Simulation summary

Q: What does r2SCAN+rVV10 give for NpMnTlSe3 (#11)?
A: The average electron effective mass is 3.40 mₑ.

Task: estimate the r²SCAN result for PbC4N6 (Pnma).
Answer: average electron effective mass 4.10 mₑ

Q: What does r²SCAN give for Mo3ZrNa2O12 (#15)?
A: The average electron effective mass is 4.80 mₑ.

Task: estimate the GGA-PBEsol result for ordered Na0.75Li0.25HTe (#1).
Answer: average electron effective mass 0.42 mₑ

Q: What does r2SCAN+D3(BJ) give for C10H10O4Te2 (#2) (under 1.5 GPa pressure) (remark: doubtful: the cell may not be fully relaxed)?
A: The average electron effective mass is 1.29 mₑ.

Q: What does GGA-PBEsol give for GaCd2LiTe4 (#82)?
A: The average electron effective mass is 0.11 mₑ.

Task: estimate the r²SCAN result for Lu2Ba2S5 (#46).
Answer: average electron effective mass 0.45 mₑ

Task: estimate the r2SCAN+U+rVV10 result for VCdTlCl6 (#15).
Answer: average electron effective mass 9.60 mₑ